We ran LDA on C<sub>4</sub>H<sub>4</sub>O<sub>2</sub> (#4) and found that its unit cell volume is 175.8 Å³ and its number of formula units Z is 2.